## Cd3Zn5S6Te2 (P3m1)
HISS+SOC results
electron effective mass m*: 0.19 m₀

## CsBr2F11 (I4/mcm)
r2SCAN meta-GGA results
electron effective mass m*: 5.80 m₀

## Sn2S3Se (P-1), -1.2% biaxial strain in the (001) plane
r2SCAN+D3(BJ) results
remark: doubtful
electron effective mass m*: 0.37 m₀

## K5US5 (C2/m)
r2SCAN+rVV10 results
electron effective mass m*: 7.40 m₀

## Tl5At2F3 (C2/m)
r2SCAN+rVV10 results
electron effective mass m*: 0.64 m₀

## Cs4NiP2S8 (P-1)
r2SCAN+rVV10 results
electron effective mass m*: 4.60 m₀

## Rb3Ag2AuCl6 (C2/m)
DFT-LDA results
electron effective mass m*: 0.61 m₀

## hexagonal Ge2Bi2Te5 (P-3m1), (0001) plane strained biaxially by -0.8%
r2SCAN+rVV10 results
electron effective mass m*: 0.11 m₀